| Crystal | Symmetry | Case | Functional | Remark | Result |
|---|---|---|---|---|---|
| B-tantalum(V) oxide | - | As_{i} | r²SCAN with HSE06 band edges | further charges may be stable | (+3/+5) charge transition level above the VBM 2.68 eV; (+3/+5) charge transition level below the CBM 2.02 eV; (-1/+3) charge transition level above the VBM 3.60 eV; (-1/+3) charge transition level below the CBM 1.09 eV |
| alpha-quartz germanium oxide | - | Si_{Ge}–V_{Ge} complex | HSE06 hybrid DFT | the host may rearrange around Si_Ge–v_Ge(-2); Si_Ge–v_Ge(-4) may not be converged; Si_Ge–v_Ge can rearrange into a lower defect | (-4/-2) charge transition level above the VBM 4.70 eV; (-4/-2) charge transition level below the CBM 0.77 eV |
| high-temperature yttrium tetrahydroborate | - | Si_{B} | DD-RSH-CAM | - | (0/+1) charge transition level above the VBM 6.31 eV; (0/+1) charge transition level below the CBM 1.86 eV; (-1/0) charge transition level above the VBM 6.53 eV; (-1/0) charge transition level below the CBM 1.63 eV |
| yttrium thiophosphate (YPS4) | I41/acd | Y_{i} | HSE06 hybrid DFT | - | (+1/+3) charge transition level above the VBM 1.87 eV; (+1/+3) charge transition level below the CBM 1.34 eV |
| β-GeSe2 | P21/c | Al on Ge's site, site 4e at 0.33 0.69 0.23 | HSE06 hybrid DFT | - | (-1/+1) charge transition level above the VBM 0.54 eV; (-1/+1) charge transition level below the CBM 1.98 eV |
| AgScS2 | P-3m1 | Ag on Sc's site | r²SCAN with HSE06 band edges | further charges may be stable | (-2/-1) charge transition level above the VBM 0.79 eV; (-2/-1) charge transition level below the CBM 1.14 eV |
| ZnMo2O7 | P21 | Nb on Mo's site, site 2a at 0.39 0.62 0.34 | HSE06 hybrid DFT | further charges may be stable | (-1/+1) charge transition level above the VBM 1.85 eV; (-1/+1) charge transition level below the CBM 3.00 eV |
| NaYRuH6 | F-43m | Zr on Y's site | HSE06 hybrid DFT | - | (0/+1) charge transition level above the VBM 3.70 eV; (0/+1) charge transition level below the CBM 0.25 eV |
| Ba2LaNbO6 | C2/m | La_{Ba} | r²SCAN with HSE06 band edges | further charges may be stable | (0/+1) charge transition level above the VBM 4.10 eV |
| K3Ag3As2 | R-3m | V_{K}, site 3a at 0 0 0 | r²SCAN+rVV10 with HSE06 band edges | - | (-1/0) charge transition level above the VBM 0.08 eV; (-1/0) charge transition level below the CBM 1.56 eV |
| brownmillerite Sr2ScGaO5 | - | Eu_{Sr} | r²SCAN with HSE06 band edges | - | (0/+1) charge transition level above the VBM 2.54 eV; (0/+1) charge transition level below the CBM 1.96 eV |
| Mg2GaPN4 | Pmn21 | Ga_{N}, site 4b at 0.22 0.81 0.09 | r²SCAN with HSE06 band edges | further charges may be stable | (+1/+2) charge transition level above the VBM 1.46 eV; (+1/+2) charge transition level below the CBM 2.59 eV; (0/+1) charge transition level above the VBM 2.33 eV; (0/+1) charge transition level below the CBM 1.72 eV; (-1/0) charge transition level above the VBM 2.94 eV; (-1/0) charge transition level below the CBM 1.11 eV |
| Ca4MgSi2N6 | Fddd | V_{Mg} | r²SCAN with HSE06 band edges | - | (-2/-1) charge transition level above the VBM 1.08 eV; (-2/-1) charge transition level below the CBM 2.57 eV |
| RbYS2 | R-3m | S vacancy | DD-RSH-CAM | further charges may be stable | (+1/+2) charge transition level above the VBM 2.39 eV; (+1/+2) charge transition level below the CBM 1.68 eV; (0/+1) charge transition level above the VBM 3.39 eV; (0/+1) charge transition level below the CBM 0.68 eV |
| w-aluminium nitride | - | Ga_{Al}–Zn_{Al} complex | PBE0 | - | (0/+1) charge transition level above the VBM 0.51 eV; (-1/0) charge transition level above the VBM 1.28 eV |
| Bi(BF4)3 | P63/m | V_{F}, site 6h at 0.02 0.47 0.25 | DD-RSH-CAM | - | (0/+1) charge transition level above the VBM 8.39 eV; (0/+1) charge transition level below the CBM 3.27 eV |
| GeIrSe | P21 | O_{Se}, site 2a at 0.34 0.26 0.94 | HSE06 hybrid DFT | further charges may be stable | (-2/0) charge transition level above the VBM 1.22 eV; (-2/0) charge transition level below the CBM 0.13 eV |
| Ag6Mo10O33 | P-1, No. 2 | Nd on the Ag site, 2i Wyckoff site with reduced coordinates (0.16, 0.48, 0.21) | r²SCAN with HSE06 band edges | further charges may be stable; 4f levels left out | (+1/+2) charge transition level above the VBM 2.12 eV; (+1/+2) charge transition level below the CBM 0.99 eV |
| BeSiAsP | Cc | Nb_{Si} | HSE06 hybrid DFT | - | (0/+1) charge transition level above the VBM 0.33 eV; (0/+1) charge transition level below the CBM 1.38 eV; (-1/0) charge transition level above the VBM 1.24 eV; (-1/0) charge transition level below the CBM 0.47 eV |
| BiIn2Se4 | P4/nnc | S on Se's site | r²SCAN+rVV10 with HSE06 band edges | further charges may be stable | (-2/0) charge transition level above the VBM 2.12 eV; (-2/0) charge transition level below the CBM 0.17 eV |
| Ag3Sn2Ge3P6 | I-43m | V_{Sn} | HSE06 hybrid DFT | further charges may be stable | (-1/0) charge transition level above the VBM 0.02 eV; (-1/0) charge transition level below the CBM 0.48 eV; (-2/-1) charge transition level above the VBM 0.09 eV; (-2/-1) charge transition level below the CBM 0.41 eV |
| ordered BeTe0.6Se0.4 | I-4m2 | Co_{Be}, site 4e at 0 0 0.2 | r²SCAN with HSE06 band edges | further charges may be stable | (-1/0) charge transition level above the VBM 1.77 eV; (-1/0) charge transition level below the CBM 0.89 eV |
| Cs3LiTi7O16 | P1 | O_{i} | r²SCAN with HSE06 band edges | - | (+1/+2) charge transition level above the VBM 0.79 eV; (+1/+2) charge transition level below the CBM 3.77 eV; (0/+1) charge transition level above the VBM 1.49 eV; (0/+1) charge transition level below the CBM 3.07 eV; (-2/0) charge transition level above the VBM 2.38 eV; (-2/0) charge transition level below the CBM 2.18 eV |
| K2AuP | Cmcm | Ba_{Au} | r²SCAN+rVV10 with HSE06 band edges | - | (0/+1) charge transition level above the VBM 1.43 eV; (0/+1) charge transition level below the CBM 0.06 eV |
| ordered LiTa0.5Nb0.5O3 | R3 | Li_{Nb} | r²SCAN with HSE06 band edges | - | (0/+1) charge transition level above the VBM 1.69 eV; (0/+1) charge transition level below the CBM 3.41 eV; (-4/0) charge transition level above the VBM 1.97 eV; (-4/0) charge transition level below the CBM 3.13 eV |
| zirconium trisulphide (ZrS3) | P21/m | As_{S}, site 2e at 0.03 0.25 0.83 | DD-RSH-CAM | - | (-1/0) charge transition level above the VBM 1.48 eV; (-1/0) charge transition level below the CBM 0.76 eV |
| Ti3O3N2 | Cmcm | V_{N} | DD-RSH-CAM | - | (+1/+3) charge transition level above the VBM 2.31 eV; (+1/+3) charge transition level below the CBM 0.93 eV |
| K3P6N11 | P4132 | interstitial H | r²SCAN with HSE06 band edges | - | (-1/+1) charge transition level above the VBM 3.01 eV; (-1/+1) charge transition level below the CBM 2.38 eV |
| Hf2N2S | Immm | H_{i} | DD-RSH-CAM | - | (-1/+1) charge transition level above the VBM 2.39 eV; (-1/+1) charge transition level below the CBM 1.13 eV |
| orthorhombic germanium(II) selenide | - | Br_{Se} | HSE06 hybrid DFT | further charges may be stable | (-1/+1) charge transition level above the VBM 1.27 eV; (-1/+1) charge transition level below the CBM 0.08 eV |
| molybdenum sulfoselenide (MoSeS) | P-3m1 | Ni_{Mo} | r²SCAN+rVV10 with HSE06 band edges | further charges may be stable | (0/+1) charge transition level above the VBM 0.06 eV; (0/+1) charge transition level below the CBM 1.24 eV; (-1/0) charge transition level above the VBM 0.53 eV; (-1/0) charge transition level below the CBM 0.76 eV; (-2/-1) charge transition level above the VBM 1.01 eV; (-2/-1) charge transition level below the CBM 0.29 eV |
| monoclinic HfO2 | P21/c | S on O's site next to interstitial Cu | PBE0 | S_O–Cu_i(+7) may not be converged; S_O–Cu_i(+6) may not be converged; the host may rearrange around S_O–Cu_i(+7); a level of S_O–Cu_i may be missing | (+6/+7) charge transition level above the VBM 1.02 eV |